Simulation summary

rSCAN predicts that Sc<sub>2</sub>InSe (R3m) (remark: doubtful: it includes the strain energy of another functional's geometry) has a formation enthalpy of -1.10 eV atom⁻¹.
hybrid DFT (HSE06) predicts that La<sub>2</sub>Au<sub>2</sub>SbP (P3m1) (remark: doubtful: it includes the strain energy of another functional's geometry) has a formation enthalpy of -1.04 eV atom⁻¹.
DFT (LDA) gives Hf<sub>2</sub>GaN (R-3m) (remark: doubtful: it includes the strain energy of another functional's geometry) a formation enthalpy of -1.44 eV atom⁻¹.
DFT (r2SCAN) gives K3Cr2VSe6 (C2/m) a formation enthalpy of -1.14 eV atom⁻¹.
DFT (r2SCAN) gives Zr<sub>8</sub>Bi (I4/mmm) a formation enthalpy of -0.10 eV atom⁻¹.
r2SCAN+U predicts that MgFe<sub>11</sub>O<sub>18</sub> (P1) has a formation enthalpy of -1.74 eV atom⁻¹.
DFT (r2SCAN) gives Sc<sub>4</sub>FeIn (C2/c) a formation enthalpy of -0.20 eV atom⁻¹.
PET-OMat-S (machine-learned potential) predicts that HfTiCu (Cmmm) has a formation enthalpy of -0.11 eV atom⁻¹.
HSE06+D3 gives Cs<sub>2</sub>AlAsS (Pbam) a formation enthalpy of -1.05 eV atom⁻¹.
r2SCAN+D3(BJ)-ATM gives Li<sub>2</sub>PdF<sub>3</sub>Cl (Amm2) a formation enthalpy of -2.06 eV atom⁻¹.
DFT (r2SCAN) gives ScNi<sub>2</sub>Pt (P4/mmm) a formation enthalpy of -0.68 eV atom⁻¹.
DFT (r2SCAN) gives La<sub>4</sub>CoAl (P2<sub>1</sub>/m) a formation enthalpy of -0.12 eV atom⁻¹.